Simulation summary

DFT-r2SCAN run on WTi₃Mo₂C₆ (C2/m) finished: volume of the conventional unit cell (24 atoms) = 244.3 Å³
r2SCAN+U run on CaCu₃Sn₄O₁₂ (Im-3) finished: volume of the conventional unit cell = 450.4 Å³, number of atoms in the cell = 40
vdW-DF2 run on NiBr₃ (R-3c) finished: volume of the conventional unit cell (hexagonal axes) = 623.8 Å³, number of formula units Z = 6
DFT-r2SCAN run on La₃P₂S (C2/m) finished: volume of the conventional unit cell (Z = 2) = 326.0 Å³, volume per atom = 27.17 Å³
rVV10 run on NaYF₄ (R-3m) finished: volume of the conventional unit cell (hexagonal axes, Z = 3) = 252.3 Å³
DFT-r2SCAN run on ScAlO3 (Pbca) finished: volume of the conventional unit cell = 928.0 Å³, number of formula units Z = 16, volume per atom = 11.60 Å³
DFT-r2SCAN run on BaPuF5 (P4/mmm) finished: volume of the conventional unit cell = 105.6 Å³, number of atoms in the cell = 7
PBE0 run on In3AlGa2As3Sb3 (P31m) finished: volume of the conventional unit cell (Z = 1) = 342.2 Å³
rVV10 run on GeSc₂Te₄ (R-3m) finished: volume of the conventional unit cell (hexagonal axes, 21 atoms) = 632.4 Å³
rev-vdW-DF2 run on rhombohedral Al₄C₃ finished: volume of the conventional unit cell (hexagonal axes, 21 atoms) = 243.0 Å³
DFT-PBEsol run on Nb₃Cu₂ (I4/mmm) finished: volume of the conventional unit cell (10 atoms) = 153.0 Å³
DFT-r2SCAN run on ZrAuAl (P6₃/mmc) finished: volume of the conventional unit cell = 221.8 Å³, number of atoms in the cell = 12
DFT-r2SCAN run on Ag3YGa2Se6 (I-4) finished: volume of the conventional unit cell = 1280 Å³, number of formula units Z = 4
SevenNet-l3i5 (machine-learned potential) run on Ca2TeSeO6 (Pm) finished: volume of the conventional unit cell = 150.4 Å³, number of atoms in the cell = 10
r2SCAN+rVV10 run on rock-salt AlP finished: volume of the conventional unit cell = 128.0 Å³, number of formula units Z = 4, volume per atom = 16.00 Å³
DFT (LDA) run on Sn₃ZnO₄ (R3m) finished: volume of the conventional unit cell (hexagonal axes) = 389.0 Å³, number of formula units Z = 3, volume per atom = 16.21 Å³
DFT-PBEsol run on ordered Sc₂Te₁.₅Se₁.₅ (C2) finished: volume of the conventional unit cell (20 atoms) = 524.2 Å³
DFT (LDA) run on ordered Si₀.₅Ge₀.₅ (Imm2) finished: volume of the conventional unit cell = 412.3 Å³, number of atoms in the cell = 20
DFT-HSE06 run on CaHfN2O8 (P-3) finished: volume of the conventional unit cell = 131.8 Å³, number of atoms in the cell = 12, volume per atom = 10.98 Å³
DFT-r2SCAN run on WAu (Pm-3m) finished: volume of the conventional unit cell (Z = 1) = 33.19 Å³
DFT-r2SCAN run on Ruddlesden-Popper Ba₂ZrO₄ finished: volume of the conventional unit cell = 237.3 Å³, number of atoms in the cell = 14
DFT-r2SCAN run on CsRb₂InF₆ (C2/c) finished: volume of the conventional unit cell = 892.0 Å³, number of atoms in the cell = 40
DFT-r2SCAN run on Na₃Sc₃Ga₂N₆ (P-6) finished: volume of the conventional unit cell (14 atoms) = 186.7 Å³
DFT-r2SCAN run on Cr₅Re₂ (I4/mmm) finished: volume of the conventional unit cell (14 atoms) = 171.7 Å³
r2SCAN+U run on RaEuCuFeO₅ (P4mm) finished: volume of the conventional unit cell (Z = 1) = 121.3 Å³
DFT-PBE run on Sr2AuMnGe2 (Pnma) finished: volume of the conventional unit cell = 563.5 Å³, number of atoms in the cell = 24
DFT-HSE06 run on Al₄CN₂S (I-42m) finished: volume of the conventional unit cell = 200.8 Å³, number of atoms in the cell = 16, volume per atom = 12.55 Å³
DFT-PBE run on InGaAl4N6 (R3) finished: volume of the conventional unit cell (hexagonal axes) = 418.5 Å³, number of atoms in the cell = 36
DFT-r2SCAN run on LaZnSn (P-6m2) finished: volume of the conventional unit cell (Z = 2) = 158.5 Å³, volume per atom = 26.42 Å³
DFT-PBEsol run on L12 Pd₃Fe (Pm-3m) finished: volume of the conventional unit cell = 56.28 Å³, number of formula units Z = 1
PET-OMat-S (machine-learned potential) run on VNbO4 (C2/c) finished: volume of the conventional unit cell (Z = 4) = 256.9 Å³
DFT-r2SCAN run on Lu₄ScRu₃ (P4/mmm) finished: volume of the conventional unit cell (Z = 1) = 164.7 Å³, volume per atom = 20.59 Å³